DFT results

Calculations on monoclinic Hg1 O6 V2 [C2/m, monoclinic] (gap: HSE06, wavelength: 193, period: 100, width: 30, height: 150) with r²SCAN with the gap of HSE06, with independent particles yield a film refractive index at 193 nm of 2.37 and a thin-film extinction coefficient (k) at λ = 193 nm of 1.21.